GaAl3O6 (R-3), T = 300 K
functional: r2SCAN meta-GGA
lattice thermal conductivity (a): 17 W/(m K)
lattice thermal conductivity (b): 17 W/(m K)
lattice thermal conductivity (c): 19 W/(m K)

RbCd(CO3)F (P-6c2)
functional: r2SCAN meta-GGA
largest Pockels coefficient: 2.49 pm/V
largest n3r: 11.0 pm/V
largest n3r over the permittivity along the field: 1.60 pm/V

MgCdSe2 (R3m), T = 300 K
functional: r2SCAN+rVV10
cubic forces at classical thermal displacements percent of harmonic: 24
four phonon percent of heat carrying phonons scattering: 21
tunnelling percent of conductivity: 1

Ga5P4Sb (I-4)
functional: PBEsol+D3
calculated widest gap near the Fermi level: 1.343 eV
calculated gap between filled and empty levels: 1.343 eV

ScGaAlN3 (P3m1), -0.5% axial strain in the [1-100] direction
functional: r2SCAN meta-GGA
volume: 9.7 Å³/atom

film of orthorhombic Bi2SiO5(100) on tetragonal CuBSe2(101)
functional: r2SCAN+rVV10
work of separation: 1.26 J/m²
shortest distance across: 1.37 Å
interface dipole: -0.243 eV

YPd2Zn3 (P6/mmm)
functional: r2SCAN meta-GGA
energy of formation: -0.67 eV/atom

CsRbTiS3 (C2/m)
functional: r2SCAN+rVV10
elastic constant (C11): 34.9 GPa
elastic constant (C12): 7.9 GPa
elastic constant (C13): 15.5 GPa
elastic constant (C22): 37.9 GPa
elastic constant (C23): 8.5 GPa
elastic constant (C33): 43.6 GPa

AgInSeS (Cc), (11-1) surface plane, S-terminated, with In beneath, from the bulk band edges
functional: HSE06 hybrid DFT
surface electron affinity: 5.07 eV

TaFe2Ir (P4/mmm)
functional: r2SCAN meta-GGA
colour CIELAB (L*): 80
colour CIELAB (a*): 0.00
colour CIELAB (b*): 2
colour CIELAB (C*): 2

chalcopyrite ZnGeP2, V_P defect
functional: HSE06 hybrid DFT
transition level above valence band (+1/0): 0.51 eV
transition level below conduction band (+1/0): 1.38 eV
transition level above valence band (0/-1): 0.89 eV
transition level below conduction band (0/-1): 1.00 eV

MgRhAl4 (Pmma)
functional: r2SCAN meta-GGA
interband ε2 (3 eV): 16
interband ε2 (5 eV): 5.9

HgCdS2 (Pmn2_1)
functional: r2SCAN+rVV10 shifted to the HSE06 gap
calculated onset above band gap: 0.06 eV
onset of direct absorption at 10 per μm: 2.59 eV
direct absorption at 589 nm: 7.5 per μm
efficiency of an ideal solar cell 0.5 μm thick by direct absorption: 31.3 %

R-3m Sb(01-15) on Cc Cu2SiSe3(010)
functional: r2SCAN+rVV10 with HSE06 band edges
remark: this method failed a lab check: a barrier's change between two metals on one substrate
electron barrier: 0.77 eV
hole barrier: 0.64 eV

Y2Se3 (Fddd)
functional: r2SCAN+rVV10
rms displacement along one axis at 0 K (Y): 0.041 Å
rms displacement along one axis at 0 K (Se): 0.043 Å

melt-quenched amorphous In2O3-Ga2O3-SnO2-ZnO (molar ratio 23.4:18.4:31.2:27)
functional: r2SCAN+rVV10
remark: a learned potential made the glass; this method failed its lab check; its conductivities tend to be low
Allen-Feldman thermal conductivity at 300 K: 0.790 W/(m K)
thermal diffusivity at 300 K: 0.312 mm²/s